DFT results

When Rh2P (space group Fm-3m) is calculated with LDA, the cell volume V (Z = 4) is 163.8 Å³.
We ran r2SCAN on Li2P4S11 (space group C2) and found that its cell volume V (Z = 2) is 786.1 Å³.
We ran r2SCAN on WCoP (space group Pnma) and found that its cell volume V (12 atoms) is 143.4 Å³ and its volume per atom is 11.95 Å³.
We ran PBEsol on NbRu (space group P4/mmm) and found that its cell volume V (Z = 1) is 30.90 Å³ and its volume per atom is 15.45 Å³.
We ran r²SCAN+rVV10 on Y3NTe3 (space group P21/c) and found that its cell volume V is 786.8 Å³ and its number of formula units Z is 4.
When 2H-InAs is calculated with PET-OMat-S (machine-learned potential), the cell volume V is 118.8 Å³ and the number of atoms in the cell is 4.
When Ta5Nb4 (space group I4/mmm) is calculated with PBEsol, the cell volume V is 316.4 Å³, the number of formula units Z is 2 and the volume per atom is 17.58 Å³.
When aragonite-type PbCO3 is calculated with r²SCAN+rVV10, the cell volume V is 263.8 Å³ and the number of formula units Z is 4.
When K2NiF4-type Sr2SnO4 (space group I4/mmm) is calculated with r2SCAN, the cell volume V is 208.9 Å³, the number of atoms in the cell is 14 and the volume per atom is 14.92 Å³.
When Ca7Pt2Au2 (space group Imm2) is calculated with r2SCAN, the cell volume V is 596.6 Å³ and the number of atoms in the cell is 22.
When BaSr2S3 (space group C2/c) is calculated with MACE-MPA-0 (machine-learned potential), the cell volume V is 718.0 Å³ and the number of atoms in the cell is 24.
We ran r2SCAN on La3PtCu (space group P-1) and found that its cell volume V (10 atoms) is 290.8 Å³ and its volume per atom is 29.08 Å³.
When LiLuNiPb (space group F-43m) is calculated with LAK, the cell volume V is 288.9 Å³, the number of formula units Z is 4 and the volume per atom is 18.06 Å³.
We ran PBE on Ti3W2VN6 (space group Amm2) and found that its cell volume V is 231.2 Å³ and its number of atoms in the cell is 24.
When Ba4FeIr2O10 (space group Cmc21) is calculated with r²SCAN+U, the cell volume V (68 atoms) is 1014 Å³ and the volume per atom is 14.91 Å³.
When TlYTe4 (space group P4/nmm) is calculated with r²SCAN+rVV10, the cell volume V (Z = 2) is 392.2 Å³ and the volume per atom is 32.68 Å³.
We ran vdW-DF-cx on TiSnF8 (space group Cmmm) and found that its cell volume V (Z = 2) is 261.1 Å³ and its volume per atom is 13.06 Å³.
We ran r2SCAN on Tl4SnS3 (space group P4/ncc) and found that its cell volume V (Z = 4) is 913.9 Å³.
When GePb2O6 (space group C2) is calculated with MACE-MPA-0 (machine-learned potential), the cell volume V (18 atoms) is 248.6 Å³.
We ran LDA on TiSiO4 (space group Cmmm) and found that its cell volume V (Z = 2) is 107.4 Å³.
We ran PET-OMat-S (machine-learned potential) on HfCo2Al5 (space group I4/mmm) and found that its cell volume V (Z = 2) is 230.7 Å³.
When Co7Ga (space group I4/mmm) is calculated with PBEsol, the cell volume V is 170.8 Å³, the number of formula units Z is 2 and the volume per atom is 10.68 Å³.
When NiPt7Cu (space group Imm2) is calculated with r2SCAN, the cell volume V is 260.7 Å³ and the number of formula units Z is 2.
When MgGa2SnO6 (space group R3) is calculated with r2SCAN, the cell volume V (hexagonal axes) is 313.3 Å³ and the number of formula units Z is 3.